According to r²SCAN+rVV10, Hf1 S1 Se7 Sn3 in Cm has a volume of the conventional unit cell of 620.9 Å³ and a number of atoms in the cell of 24.

At the vdW-DF2 level, C2 Ga1 K1 O6 in R$\bar{3}$ shows a volume of the conventional unit cell (hexagonal axes) of 375.8 Å³ and a number of atoms in the cell of 30.

According to vdW-DF-cx, BeSiP2 in R3m has a volume of the conventional unit cell (hexagonal axes) of 202.3 Å³ and a number of formula units Z of 3.

According to DFT (LDA), NpFe2Si2 in I4/mmm has a volume of the conventional unit cell (10 atoms) of 138.0 Å³.

According to r²SCAN+rVV10, Y5Bi4As in I4/mmm has a volume of the conventional unit cell of 596.6 Å³ and a number of atoms in the cell of 20.

According to r²SCAN+rVV10, Mn2TiO6 in P1 has a volume of the conventional unit cell of 173.3 Å³ and a number of formula units Z of 2.

At the DFT-r2SCAN level, Cd2Hg6S5Te3 in P3m1 shows a volume of the conventional unit cell (16 atoms) of 469.8 Å³.

At the SevenNet-l3i5 (machine-learned potential) level, Ag2 Co3 Cu1 Ir6 in Pm shows a volume of the conventional unit cell of 165.8 Å³ and a number of formula units Z of 1.